DFT results

Compound, Symmetry, System, experiment, Method, Remark, Result
ClGaTe, Pnnm, Cr_Ga defect, -, r²SCAN+rVV10 with HSE06 band edges, -, transition level above valence band (+1/0) 0.24 eV; transition level below conduction band (+1/0) 2.79 eV; transition level above valence band (0/-1) 1.60 eV; transition level below conduction band (0/-1) 1.43 eV; transition level above valence band (-1/-3) 2.62 eV; transition level below conduction band (-1/-3) 0.40 eV
MnFe5CoGe, P2/m, "+3% biaxial strain in the (100) plane, other dimensions held", -, HISS, "doubtful: the cells may be in different spin or electronic states, so their differences needn't come from the stated change", density of states within about 0.4 eV of the Fermi level 0.288 states/eV per atom; spin polarisation near the Fermi level -36.85 %; largest spin moment on one atom 4.004 μB
Ti6Ga2N, P4/mmm, -, -, r2SCAN, -, net magnetic moment 0.00 μB per atom
CuAu4Ge, C2/m, -, -, r2SCAN, -, colour CIELAB (L*) 84; colour CIELAB (a*) 1; colour CIELAB (b*) 3; colour CIELAB (C*) 3
Rb2TiI2Cl4, I4/mmm, -, -, r²SCAN+rVV10, -, mean electron effective mass 2.90 electron masses
NaAlI4, I-4, -, -, HSE06, -, lowest optical phonon at the zone centre (negative if imaginary) 16.04 cm⁻¹
Pt8Ir2Te3Se17, Pm, -, -, HSE06, -, calculated band gap 0.40 eV
CaO6Sc2Ti, R3, "Ti_Sc defect, 3a site at (0, 0, 0.22)", -, HSE06, further charges may be stable, transition level above valence band (+1/0) 4.22 eV; transition level below conduction band (+1/0) 0.99 eV
Mg14CuSn, P-6m2, -, -, r2SCAN, -, permittivity at 633 nm (ε1) -32; permittivity at 633 nm (ε2) 16
Co2PdY5, I4/mcm, -, -, r2SCAN, -, formation energy -0.26 eV per atom
KCo(HCO2)3 (potassium cobalt formate), C2/c, -, -, r²SCAN+U, -, Curie Weiss temperature 1.5 K
Ca3Ga3Ru, C2/m, -, -, r2SCAN, -, colour CIELAB (L*) 77; colour CIELAB (a*) -2; colour CIELAB (b*) 4; colour CIELAB (C*) 5
ordered InSb0.5P0.5, I-42d, calculated at 600 K, -, r²SCAN+rVV10, -, lattice thermal conductivity within one 100 nm grain (a) 2.7 W/(m K); lattice thermal conductivity within one 100 nm grain (b) 2.7 W/(m K); lattice thermal conductivity within one 100 nm grain (c) 2.4 W/(m K)
OsAs2P2, P21/c, -, -, r²SCAN+rVV10, -, net magnetic moment 0.00 μB per atom
AgInTe3Zr, P2_1/m, -, -, r²SCAN+rVV10 shifted to the HSE06 gap, -, refractive index at long wavelengths 4.42; electronic permittivity 19.5; refractive index at 589 nm 3.91; birefringence at long wavelengths 0.668; birefringence at 589 nm 0.162; onset of direct absorption at 1 per μm 0.33 eV
Pb(OH)Cl (lead chloride hydroxide), C2/m, -, "Pb(OH)Cl (laurionite, Pnma): formation enthalpy -110.1 kcal/mol", r²SCAN+rVV10, -, formation energy -1.33 eV per atom